| crystal | space group | system | functional | result |
|---|---|---|---|---|
| Pnnm CrB4(001) on R-3m B6O(0001) | - | - | r²SCAN+rVV10 | minimum distance across the interface d_min 1.72 Å; interface dipole potential step ΔV 0.02 eV |
| ilmenite-type TiSnO3 | - | CB electrons | HSE06 + spin-orbit coupling | maximum power factor divided by relaxation time at room temperature 35 ×10¹⁰ W/(m K² s); maximum power factor divided by relaxation time at 600 K 48 ×10¹⁰ W/(m K² s); maximum power factor divided by relaxation time at 900 K 55 ×10¹⁰ W/(m K² s) |
| Ba2Ag(PO4)2 | C2/m, No. 12 | - | r²SCAN+rVV10 | modulus of rigidity (G) 25 GPa; Young's modulus of elasticity 66 GPa |
| Pd13Ge2 | P-1, No. 2 | (023)-oriented surface | r2SCAN | E_surf 1.39 J m⁻² |